Calculated properties

Calculations on cotunnite-type strontium dihydride with r2SCAN yield a b-axis hole effective mass of 1.4 m_0, a c-axis hole effective mass of 4.1 m_0 and an effective mass of holes in the a direction of 6.2 m_0. With r2SCAN+U+rVV10, we obtain for CrHP2O7·7H2O [P-1] an electron effective mass for density of states calculations of 11 m_0, a CB effective density of states at room temperature of 9.4e+20 cm⁻³, an E(next same-spin CB) − E(lowest CB) of 0.00 eV, an absolute energy difference between the majority- and minority-spin conduction band edges of 0.56 eV, an effective mass of a hole (m*h) of 33 m_0 and a density-of-states mass md* for holes of 12 m_0. With r2SCAN with spin–orbit coupling, we obtain for LiCrS2 [No. 164] a magnetocrystalline anisotropy constant of 0.076 MJ/m³ and a magnetocrystalline anisotropy (MCA) of 0.030 meV per magnetic atom. Calculations on CrV7O12 [No. 146] with r2SCAN (remark: the magnetic order is undecided) yield a magnetic moment of 0.35 μ_B/atom. With r2SCAN, we obtain for TlSbO4 [No. 13] a magnetic moment of 0.00 μ_B/atom. With r2SCAN shifted to the HSE06 gap, we obtain for Ag9GaS6 [No. 1] a computed absorption onset relative to the band gap of 0.08 eV, a direct absorption onset at α = 10 μm⁻¹ of 2.38 eV, a direct absorption coefficient at 589 nm of 7.7 per μm and an ideal solar cell efficiency η (thickness L = 0.5 μm, direct absorption) of 27.4 %. With r2SCAN+rVV10 with HSE06 band edges, we obtain for HfO2 (001) (Pbca) covered by rhombohedral Al2O3 (01-12) a valence-band offset (Al2O3 minus HfO2) of -0.282 eV and a conduction-band offset (Al2O3 minus HfO2) of 1.90 eV. Calculations on the (110) surface of CuZn2GaTe4 [I-42m] (ending in CuGaTe2 over Zn2Te2 and, on the other side, ending in Zn2Te2 over CuGaTe2) with r2SCAN+rVV10 yield an avg. surface energy γs of 0.47 J/m² and an average isotropic surface stress (positive = tensile) of 0.3 N/m. With r2SCAN with spin–orbit coupling, we obtain for CrSiSe2F [No. 123] an orbital moment per Cr atom (M ∥ c) of -0.024 μ_B. Calculations on MgAl2Se4 on MoTe2 with r2SCAN+rVV10 with HSE06 band edges (remark: this method failed a lab check: barrier for holes) yield a valence-band offset (MoTe2 minus MgAl2Se4) of 0.309 eV. Calculations on TaNbCN [No. 51] with PET-OMat-S (machine-learned potential) yield a compression modulus of 312 GPa. With r2SCAN, we obtain for Cs2LaBiS4 [No. 10] a mean high-frequency relative permittivity of 5.493 and a n_avg (long-wavelength limit, mean over directions) of 2.344. Calculations on BaCu2Al [P63/mmc] with r2SCAN yield an a of 4.306 Å, a c of 11.44 Å, a crystallographic density Dx of 5.269 g/cm³ and a mean distance to the closest neighbouring atom of 2.669 Å. Calculations on a (100) film of Ti2MoAl3 (about 8 Å thick (on the ordered crystal's own axes), with Ga for the outermost Al) with PBEsol yield a workfunction of 4.11 eV. Calculations on Ag2HgBr3Cl [No. 8] with r2SCAN+rVV10 yield a formation energy of -0.52 eV/atom. Calculations on Ca2Ir2In3 [C2/m] with r2SCAN yield a Ca-site Vzz of -3.60 ×10²¹ V/m², a ηQ(Ca) of 0.29, an unsigned quadrupole coupling constant (QCC) of Ca of 3.55 MHz and a maximum calcium nuclear quadrupole resonance (NQR) frequency of 0.754 MHz. Calculations on Pu2PoO6 [No. 164] with r2SCAN yield a magnetic moment of 0.00 μ_B/atom. Calculations on TlTaSe3 [No. 62] with PET-OMAD-S (machine-learned potential) yield a formation energy of -0.61 eV/atom. With HSE06, we obtain for the 3d5/2 core orbital of tin in antiperovskite Ca3SnO a binding energy relative to the valence band maximum of 481.68 eV. Calculations on CaSc2O4 [Fd-3m] with r2SCAN yield an electron effective mass of 0.88 m_0. With r2SCAN, we obtain for MgTi2Pt3 [No. 123] a volume per atom of 15.4 Å³/atom. With r2SCAN with HSE06 band edges, we obtain for Zn vacancy in BaZn2Si2O7 [Cmcm] (remark: further charges may be stable) a trap level Et − Ev (2−/1−) of 2.25 eV and a trap depth Ec − Et (2−/1−) of 3.02 eV. With HISS, we obtain for Lu2SnSe [No. 166] a D(E) averaged from about 0.2 eV below to about 0.2 eV above EF of 0.166 states/eV per atom, an average Fermi velocity of 6.513 10⁵ m/s, a Hill-averaged shear modulus GH of 36.62 GPa, a modulus of elasticity (Hill average) of 91.29 GPa, a c11 of 95.23 GPa and a c12 of 37.16 GPa. With r2SCAN, we obtain for Sc2RhIrGa4 [No. 38] a minimum Rh–Ga interatomic distance of 2.53 Å, a minimum Ir–Ga interatomic distance of 2.54 Å, a minimum Sc–Rh interatomic distance of 2.72 Å and a minimum Sc–Ir interatomic distance of 2.75 Å. Calculations on 119Sn Mössbauer spectroscopy of CaAg9Sn2 [No. 166] with r2SCAN yield an isomeric shift of Sn referred to CaSnO3 or SnO2 of 2.65 mm/s, a quadrupole splitting ΔEQ of Sn of 0.32 mm/s, a Sn-site Vzz of -3.86 ×10²¹ V/m² and a ηQ(Sn) of 0.00. Calculations on YAgSe2 [No. 113] with r2SCAN with spin–orbit coupling yield a Seebeck tensor component Saa at 900 K without doping of -1 μV K⁻¹ and an undoped thermopower at 900 K with ∇T along c of -288 μV K⁻¹. Calculations on CaGdCuSeS2 [No. 63] with r2SCAN yield an effective mass of electrons along the crystallographic a axis of 0.36 m_0, an electron effective mass along [010] of 1.8 m_0 and a me* along c of 3.2 m_0. Calculations on interstitial Li in beta-Li3TaO4 [C2/c] with r2SCAN with HSE06 band edges yield a trap level Et − Ev (0/1+) of 4.98 eV and a trap depth Ec − Et (0/1+) of 1.24 eV. Calculations on conduction electrons in olivine magnesium orthogermanate with r2SCAN with spin–orbit coupling yield a Seebeck coefficient S at T = 900 K and doping concentration 1e+18 cm⁻³ of -521 μV K⁻¹, a Seebeck coefficient S at T = 900 K and doping concentration 1e+19 cm⁻³ of -325 μV K⁻¹ and a Seebeck coefficient S at T = 900 K and doping concentration 1e+20 cm⁻³ of -147 μV K⁻¹. With HSE06, we obtain for the H_i-B_Si complex in alpha-quartz silicon dioxide (remark: B_Si–H_i(-2) is lower with its parts further apart; the host may rearrange around B_Si–H_i(-2)) an E_bind for Fermi level at the conduction band minimum (energy released on pairing) of -1.22 eV. With r2SCAN+rVV10, we obtain for amorphous BN:H (45 at.% B, 40 at.% N and 15 at.% H, density 2.411 g/cm³) (remark: a learned potential made the glass; this method failed its lab check; its conductivities tend to be low) an Allen–Feldman thermal conductivity κAF at room temperature of 1.52 W/m-K and a thermal diffusivity D at room temperature of 0.694 mm²/s. With r2SCAN+rVV10, we obtain for the (100) NaCl-type strontium sulphide surface a surface electron affinity Eea calculated with a semilocal XC functional of 2.09 eV and a surface ionization energy (IE) calculated with a semilocal XC functional of 4.85 eV.